Computed values

PET-MAD-S 1.6 (machine-learned potential) gives tetragonal Ta4WMo (P4/mmm) a unit-cell volume of 103.7 Å³, a number of formula units Z of 1 and a volume per atom of 17.29 Å³. HSE06 predicts that Hg2Zn3STe4 (R3m) has a unit-cell volume (hexagonal axes) of 887.2 Å³, a number of atoms in the cell of 30 and a volume per atom of 29.57 Å³. SevenNet-l3i5 (machine-learned potential) predicts that hexagonal CsTbS2 (P6_3/mmc) has a unit-cell volume (Z = 2) of 237.8 Å³. r2SCAN+rVV10 gives monoclinic Ag(IO3)2 (P2_1) a unit-cell volume (Z = 2) of 264.2 Å³. PBEsol gives tetragonal Ga3Al2N2P3 (I-4m2) a unit-cell volume (20 atoms) of 319.6 Å³ and a volume per atom of 15.98 Å³. r²SCAN gives orthorhombic SrYAuS3 (Cmcm) a unit-cell volume of 549.1 Å³, a number of atoms in the cell of 24 and a volume per atom of 22.88 Å³. r²SCAN gives Fr2Ga2P2O (C2/m) a unit-cell volume of 365.0 Å³, a number of formula units Z of 2 and a volume per atom of 26.07 Å³. PBEsol gives orthorhombic MgZnSiO4 (Imma) a unit-cell volume (28 atoms) of 267.7 Å³.